Computed values

Within r2SCAN, NaBa<sub>3</sub>RuO<sub>6</sub> in R-3c, rhombohedral (at 600 K) is found to have a 50% quantile of the κ<sub>L</sub>-weighted phonon frequency distribution for a 100 nm grain size of 56 cm⁻¹ and a 90% quantile of the κ<sub>L</sub>-weighted phonon frequency distribution for a 100 nm grain size of 169 cm⁻¹. MgB<sub>2</sub>C<sub>2</sub> in Cmce, orthorhombic (at 600 K) was studied in r2SCAN, where its 50% quantile of the κ<sub>L</sub>-weighted phonon frequency distribution for a 100 nm grain size equals 558 cm⁻¹ and its 90% quantile of the κ<sub>L</sub>-weighted phonon frequency distribution for a 100 nm grain size equals 920 cm⁻¹. AgGaSnSe<sub>4</sub> in I-4, tetragonal (at 600 K) was studied in r2SCAN+rVV10, where its 50% quantile of the κ<sub>L</sub>-weighted phonon frequency distribution for a 100 nm grain size equals 28 cm⁻¹ and its 90% quantile of the κ<sub>L</sub>-weighted phonon frequency distribution for a 100 nm grain size equals 64 cm⁻¹. Ga<sub>2</sub>AlCrO<sub>6</sub> in R3, rhombohedral (at 600 K) was studied in r2SCAN+U, where its 50% quantile of the κ<sub>L</sub>-weighted phonon frequency distribution for a 100 nm grain size equals 113 cm⁻¹ and its 90% quantile of the κ<sub>L</sub>-weighted phonon frequency distribution for a 100 nm grain size equals 295 cm⁻¹. FeIn<sub>2</sub>PuO<sub>8</sub> in Cmmm, orthorhombic (at 300 K) was studied in r2SCAN+U, where its 50% quantile of the κ<sub>L</sub>-weighted phonon frequency distribution for a 100 nm grain size equals 78 cm⁻¹ and its 90% quantile of the κ<sub>L</sub>-weighted phonon frequency distribution for a 100 nm grain size equals 259 cm⁻¹. Within r2SCAN+U, double perovskite Sr<sub>2</sub>CoUO<sub>6</sub> (at 600 K) is found to have a 50% quantile of the κ<sub>L</sub>-weighted phonon frequency distribution for a 100 nm grain size of 65 cm⁻¹ and a 90% quantile of the κ<sub>L</sub>-weighted phonon frequency distribution for a 100 nm grain size of 491 cm⁻¹. Nb<sub>2</sub>Co<sub>2</sub>GaSb in I-42d, tetragonal (at 600 K) was studied in r2SCAN, where its 50% quantile of the κ<sub>L</sub>-weighted phonon frequency distribution for a 100 nm grain size equals 107 cm⁻¹ and its 90% quantile of the κ<sub>L</sub>-weighted phonon frequency distribution for a 100 nm grain size equals 194 cm⁻¹. Within r2SCAN, SrRuTeO<sub>6</sub> in P312, trigonal (at 600 K) is found to have a 50% quantile of the κ<sub>L</sub>-weighted phonon frequency distribution for a 100 nm grain size of 72 cm⁻¹ and a 90% quantile of the κ<sub>L</sub>-weighted phonon frequency distribution for a 100 nm grain size of 186 cm⁻¹. Within r2SCAN+rVV10, InAsSe in Pnma, orthorhombic (at 600 K) is found to have a 50% quantile of the κ<sub>L</sub>-weighted phonon frequency distribution for a 100 nm grain size of 45 cm⁻¹ and a 90% quantile of the κ<sub>L</sub>-weighted phonon frequency distribution for a 100 nm grain size of 95 cm⁻¹. Within r2SCAN, Sr2LaSbO6 in P21/c (at 300 K) is found to have a 50% quantile of the κ<sub>L</sub>-weighted phonon frequency distribution for a 100 nm grain size of 64 cm⁻¹ and a 90% quantile of the κ<sub>L</sub>-weighted phonon frequency distribution for a 100 nm grain size of 204 cm⁻¹. Within r2SCAN, AgCuCr<sub>4</sub>Se<sub>8</sub> in F-43m, cubic (at 300 K) is found to have a 50% quantile of the κ<sub>L</sub>-weighted phonon frequency distribution for a 100 nm grain size of 48 cm⁻¹ and a 90% quantile of the κ<sub>L</sub>-weighted phonon frequency distribution for a 100 nm grain size of 131 cm⁻¹. Within r2SCAN, CaH<sub>2</sub>P<sub>2</sub>O<sub>7</sub> in C2/c, monoclinic (at 600 K) is found to have a 50% quantile of the κ<sub>L</sub>-weighted phonon frequency distribution for a 100 nm grain size of 58 cm⁻¹.